First-principles data

## Sc3BiSe4Te2 (Cm)
vdW-DF2 results
unit cell volume (20 atoms): 609.0 Å³

## FeB-type YNi
DFT-PBEsol results
conventional cell volume: 154.5 Å³
number of formula units Z: 4

## K4HfTiO6 (Cm)
r²SCANh results
volume of the conventional unit cell: 400.8 Å³
number of formula units Z: 2

## intermetallic NbPdPt (Pmmm)
DFT-r2SCAN results
unit cell volume (6 atoms): 94.14 Å³
volume per atom: 15.69 Å³